DFT results

DFT (r2SCAN) predicts that tetragonal Hf4MoC5 (I4/m, No. 87) has a crystallographic density Dx of 12.07 g/cm^3, a ΔE vs. competing phases of 64 meV atom⁻¹, a cohesive energy per atom of 7.76 eV per atom and a total DOS at the Fermi energy of 0.34 per eV per atom. r2SCAN+rVV10 with HSE06 band edges gives AlInP2 (100) (P-4m2) [zincblende (110)] covered by K3OI (100) (Pm-3m) a valence band offset ΔEv (positive if lower in AlInP2) of 0.57 eV and a conduction band offset ΔEc (positive if lower in AlInP2) of 0.74 eV. r2SCAN with HSE06 band edges predicts that a-HfO2 with a HfRu metal gate (remark: a learned potential made the glass; doubtful) has a barrier height ΦBp of 4.138 eV. r2SCAN + spin-orbit coupling predicts that Tl2GeSe2S (C2/m) has a valence-band spin splitting of 0.00 meV, a valence-band linear Rashba/Dresselhaus spin-splitting coefficient of 0.00 eV Å, a spin splitting of the conduction band of 0.00 meV and a spin-splitting coefficient αCB of 0.00 eV Å. DFT (r2SCAN) gives tetragonal Ti2PdPtCu2Ga2 (P-4m2, No. 115) a formation enthalpy of -0.6 eV per atom. DFT (r2SCAN) gives rhombohedral RbBi(SeO4)2 (R-3, No. 148) a magnitude of e²qQ/h at the Bi site of 33.7 MHz, a Bi NQR frequency ν_NQR (highest line) of 5.62 MHz, a principal EFG component Vzz at the Se site of -6.80 ×10²¹ V/m² and an EFG asymmetry (Se) of 0.00. r2SCAN+DMFT at 600 K with a fixed double counting gives rhombohedral Ti3Mo (R-3m, No. 166) (double counting: fixed, bands: r2scan, kelvin: 600) a DMFT magnetic-ion character of the band-edge states (lesser of the two edge values, 0 if there is no gap or a broad band defines it) of 0.00 %. HSE06 + spin-orbit coupling predicts that holes in Ca2TiO4 (I4/mmm) has a largest ratio of power factor to scattering time at 300 K of 14 ×10¹⁰ W/(m K² s), a largest ratio of power factor to scattering time at 600 K of 34 ×10¹⁰ W/(m K² s) and a largest ratio of power factor to scattering time at 900 K of 50 ×10¹⁰ W/(m K² s).